Calculated properties

La2Sc2CSb2 (I4/mmm)
functional: r²SCAN
magnitude of e²qQ/h at the Sc site: 54.7 MHz
highest Sc NQR frequency: 11.7 MHz
principal EFG component Vzz at the C site: 0.68 ×10²¹ V/m²
asymmetry parameter η of the C EFG tensor: 0.00
principal EFG component Vzz at the Sb site: 2.90 ×10²¹ V/m²
asymmetry parameter η of the Sb EFG tensor: 0.00

AuSe2 (P2_1/m)
functional: r²SCAN
calculated VBM–CBM gap: 0.00 eV

LiCaN (Pnma)
functional: r2SCAN+rVV10
G: 44 GPa
E-modulus: 110 GPa

copper hydroxide fluoride (Cu(OH)F) (P2_1/c)
functional: r2SCAN+rVV10
H a-axis RMS displacement at 298 K: 0.127 Å
rms displacement of H along the b axis at 298 K: 0.158 Å
square root of the c-axis mean-square displacement (MSD) of H at 298 K: 0.156 Å
F a-axis RMS displacement at 298 K: 0.106 Å
rms displacement of F along the b axis at 298 K: 0.130 Å
square root of the c-axis mean-square displacement (MSD) of F at 298 K: 0.108 Å

SnGeO4 (Cmmm), at 600 K
functional: r²SCAN
phonon frequency below which 50% of the heat is carried for a grain size of 100 nm: 139 cm⁻¹
phonon frequency below which 90% of the heat is carried for a grain size of 100 nm: 321 cm⁻¹

Tl2Ra2Ca2Cu3O10 (Imm2)
functional: HSE06
calculated VBM–CBM gap: 0.00 eV

Rb3LuF6 (C2/m)
functional: HSE06
calculated VBM–CBM gap: 8.03 eV

Ca2MgPAs (Cmc2_1), (010) facet, 7.9 Å film
functional: HSE06
specific surface energy: 0.91 J/m^2

Sc3RuPt2 (P4/mmm)
functional: r²SCAN
density of states at the Fermi level with spin-orbit coupling: 0.34 per eV per atom
cohesive energy per atom with spin-orbit coupling (SOC): 5.85 eV/atom

Zr3PdZn2 (P4mm)
functional: MACE-MPA-0 (machine-learned potential)
E_f: -0.35 eV/atom

Y5Ru4Ni (P4/mmm)
functional: MACE-MPA-0 (machine-learned potential)
C44: 38.98 GPa
ν_VRH: 0.277
vL (polycrystal): 4.624 km s⁻¹
polycrystalline shear wave velocity: 2.568 km s⁻¹
Debye temperature from elastic constants: 314.1 K

copper(II) selenite (CuSeO3) (P-1)
functional: r²SCAN
energy separation to the next valence band of the same spin: 0.02 eV

Bi2Se3/antimonene bilayer
functional: r2SCAN+rVV10 with HSE06 band edges
remark: unreliable, as it has next to no gap; this method failed a lab check: barrier for holes
valence band offset of antimonene with respect to Bi2Se3: 1.280 eV

Pmmn Cu3Sn(001) on P63/mmc Hf2S(10-12)
functional: r2SCAN+rVV10
work of interfacial separation: 2.83 J/m^2
shortest interfacial contact distance: 2.46 Å
contact potential difference (CPD): 0.69 eV

RbBe2RhF8 (R-3m)
functional: r2SCAN + spin-orbit coupling
valence-band spin splitting: 0.00 meV
valence-band spin-splitting coefficient α: 0.00 eV Å
conduction-band spin splitting: 0.00 meV
spin-splitting coefficient αCB: 0.00 eV Å

arsenic(III) sulfide (As2S3) (P-1), -1% biaxial strain in the (001) plane
functional: rev-vdW-DF2
effective mass of electrons: 0.59 mₑ

LaTi3O7 (P21/m)
functional: r2SCAN+U
mean La on-site force constant: 150 N/m
mean Ti on-site force constant: 316 N/m
mean O on-site force constant: 189 N/m

CaScBi (I4/mmm)
functional: r2SCAN+rVV10
Re εr at 633 nm wavelength: 9.9
Im(ε) at 633 nm: 4.7

SrAcGa3 (Cmcm)
functional: r²SCAN
principal EFG component Vzz at the Sr site: 1.01 ×10²¹ V/m²
asymmetry parameter η of the Sr EFG tensor: 0.83
magnitude of e²qQ/h at the Sr site: 7.48 MHz
highest Sr NQR frequency: 1.17 MHz
principal EFG component Vzz at the Ac site: -4.47 ×10²¹ V/m²
asymmetry parameter η of the Ac EFG tensor: 0.26

LaPtCu4 (F-43m), neutral Cu vacancy, 24-atom cell, from the pure elements
functional: PET-OMat-S (machine-learned potential)
E_form: 0.59 eV

AgCoTeO6 (Cc)
functional: r2SCAN+U shifted to the HSE06 gap
refractive index extrapolated to infinite wavelength: 2.83
ion-clamped dielectric constant: 8.00
index of refraction at 589 nm: 3.43
double refraction at long wavelengths: 0.431
589 nm birefringence: 0.972
energy at which direct absorption first reaches 1 per micrometre: 1.74 eV

K6Au2IBr3 (C2)
functional: r²SCAN
min. optical phonon freq. at Γ (imag. as negative): 33.61 cm⁻¹
ε∞ (isotropic average): 2.911
mean long-wavelength refractive index: 1.706

CsAlH4 (Pnma), electrons
functional: HSE06 + spin-orbit coupling
Seebeck coefficient α for a doping density of 1e+18/cm³ at 900 K: -761 μV/K
Seebeck coefficient α for a doping density of 1e+19/cm³ at 900 K: -563 μV/K
Seebeck coefficient α for a doping density of 1e+20/cm³ at 900 K: -364 μV/K
Seebeck coefficient α for a doping density of 1e+21/cm³ at 900 K: -167 μV/K

β-copper(II) pyrovanadate (C2/c), (001) facet, outermost layer Cu, subsurface O, from the bulk band edges
functional: HSE06
surface IP: 8.08 eV